Computed values

Crystal  Symmetry  Theory  Result
VSnS2Se2  P-3m1  rVV10  conventional cell volume (Z = 1) 134.7 Å³; volume per atom 22.45 Å³
Sc4NiCu3  P4/mmm  DFT (PBEsol)  volume of the unit cell 129.6 Å³; number of atoms in the cell 8